Calculated properties

Formula, Space group, Functional, Result
orthorhombic ordered FeTe0.75Se0.25, #35, r2SCAN+rVV10, magnetic moment per atom 0.00 μB/atom
monoclinic YZrF7, #4, r2SCAN, DOS effective mass md* of the conduction band 4.6 mₑ; effective density of states at the conduction band edge at 300 K 2.5e+20 cm⁻³; energy difference between the first and second conduction bands 0.01 eV; mh* 20 mₑ; hole DOS effective mass 16 mₑ; effective density of states in the valence band at 300 K 1.7e+21 cm⁻³
La2Te5, Cmcm, r2SCAN+rVV10, bulk modulus B0 47 GPa
SrHfN2, P4/nmm, r2SCAN, "ωLO,max 775 1/cm"
orthorhombic Ca3La3Ge4, #38, r2SCAN, average Bader volume of Ca 16.3 Å³; average Bader volume of La 30.6 Å³; average Bader volume of Ge 34.5 Å³
rhombohedral LaNi2Ir, #166, r2SCAN, C11 273 GPa; C12 102 GPa; C13 55.4 GPa; C33 182 GPa; C44 10.0 GPa; C14 4.8 GPa
orthorhombic InSbO4, #63, r2SCAN, formation energy -1.47 eV per atom
orthorhombic Y2Rh2Al, #71, r2SCAN, CIELAB lightness L* 74; a* coordinate in CIELAB color space 6; CIE b* 1; C* 6